DFT results

Ti2W (P-3m1), Nb substituting for Ti, 1 in 36 / r²SCAN+SOC / electronic density of states near the Fermi level (within about 0.4 eV) 1.300 states/eV per atom
delta-NiIn (Pm-3m) / GAM / electronic density of states near the Fermi level (within about 0.4 eV) 0.521 states/eV per atom
Sc3PTe (P-1) / HSE06 / electronic density of states near the Fermi level (within about 0.4 eV) 0.570 states/eV per atom
YBiSe (P4/nmm), sulfur on the selenium site (S_Se), doped with 12.5% sulfur / PBEsol (remark: doubtful: the k-mesh, or the interpolation on it, may be too coarse) / electronic density of states near the Fermi level (within about 0.4 eV) 0.162 states/eV per atom
Hf6PdIn2 (P-62m), neutral vacancy on the hafnium sublattice (V_Hf) (13-fold site), periodic cell with 27 atoms / HSE06 / electronic density of states near the Fermi level (within about 0.4 eV) 0.588 states/eV per atom
In2Ga6N7Sb (Pm), O substituting for N (site 5 of 7), 1 in 14 / SG4 / electronic density of states near the Fermi level (within about 0.4 eV) 0.101 states/eV per atom
RhCoRu2Ni2 (Cm) / r2SCAN / electronic density of states near the Fermi level (within about 0.4 eV) 1.165 states/eV per atom / spin polarization near the Fermi level -10.41 % / maximum local spin moment 2.032 μB
In4Al2N5As (Cm), neutral vacancy on the aluminum sublattice (V_Al) (4-fold site), periodic cell with 36 atoms / MS1 / electronic density of states near the Fermi level (within about 0.4 eV) 0.151 states/eV per atom
Ru3CoAl4 (P4/mmm) / v2-sregTM / electronic density of states near the Fermi level (within about 0.4 eV) 0.681 states/eV per atom
HfMnIr2 (Pmmm), neutral vacancy on the iridium sublattice (V_Ir) (site 1 of 2), periodic cell with 32 atoms / MVS / electronic density of states near the Fermi level (within about 0.4 eV) 0.279 states/eV per atom / spin polarization near the Fermi level -11.40 % / total spin magnetic moment of the cell 1.206 μB / maximum local spin moment 4.037 μB
Ba2PdAu3Zn4 (P-4m2), neutral vacancy on the gold sublattice (V_Au) (5-fold site), periodic cell with 30 atoms / r²SCAN+SOC / electronic density of states near the Fermi level (within about 0.4 eV) 0.424 states/eV per atom
Hf2Mn3Ga (P6_3/mmc), aluminum on the gallium site (Al_Ga), substitution level 1/6 / HSE06 / electronic density of states near the Fermi level (within about 0.4 eV) 0.524 states/eV per atom